Simulation summary

In2LaPd4Sn [R-3m] was studied in r2SCAN, where its orbital-resolved DOS at EF for Sn 5p (eV⁻¹ per Sn atom) equals 0.38.
Mo3V2W4 [P-3m1] was studied in r2SCAN, where its average Bader charge of V equals 0.81 e, its average Bader charge of W equals -0.37 e and its average Bader charge of Mo equals -0.05 e.
Within r2SCAN+rVV10, CuGe2MnY [I-4m2] (uniaxially strained by +1.5% along [110]) is found to have a V/N of 17.4 Å3/atom.
Within r2SCAN, NbO8Rb3 [I-42m] is found to have a crystal density of 3.95 g/cm^3, a decomposition energy ΔEd (compound minus competing phases) of 80 meV atom⁻¹ and a cohesive energy of 4.14 eV atom⁻¹.
C8KO8Y [P4/mcc] was studied in r2SCAN, where its distance to the convex hull equals 336 meV atom⁻¹, its cohesive energy equals 6.10 eV atom⁻¹ and its crystal density equals 2.63 g/cm^3.
Ag6ZnGa5 [C2/m] was studied in PBEsol, where its V/N equals 16.4 Å3/atom.
Within r2SCAN+rVV10, Ge4S3Se [P-1] (300 K) is found to have an ω at 50% κph accumulation of 48 cm⁻¹ and an ω at 90% κph accumulation of 103 cm⁻¹.
Within r2SCAN, a (110)-oriented surface of AsCd6Cr16GaGeS31 [Cm] (remark: may be polar) is found to have a γ_surf of 0.78 J/m².
Sc3Fe2Ge7 [Cmmm] was studied in r2SCAN, where its avg. Bader vol. (Sc) equals 11.8 Å^3, its avg. Bader vol. (Fe) equals 13.8 Å^3 and its avg. Bader vol. (Ge) equals 20.2 Å^3.
As2Ga2O7Sr [R32] was studied in r2SCAN, where its shear modulus equals 22 GPa and its elastic modulus (E) equals 59 GPa.
Ia-3 Lu2O3(110) on F-43m InP(110) was studied in r2SCAN+rVV10, where its work of separation equals 0.75 J/m², its shortest film–substrate distance equals 2.19 Å and its interfacial dipole energy equals -1.49 eV.
Within r2SCAN, bismuth dissolved at low concentration in Si3Ti5 [P6_3/mcm] (remark: it replaces Si) is found to have a dissolution enthalpy under solute-saturated conditions of 0.88 eV and a volume change of 12.1 Å³ per solute atom.